Computed values

LaAuAsH [P3m1, No. 156] by PET-OMat-S+D3(BJ) (machine-learned potential) => volume of the unit cell 72.66 Å³, number of atoms in the cell 4
Ti<sub>4</sub>GeCSn<sub>2</sub> [Pm, No. 6] by PBEsol => volume of the unit cell (Z = 1) 145.9 Å³, volume per atom 18.24 Å³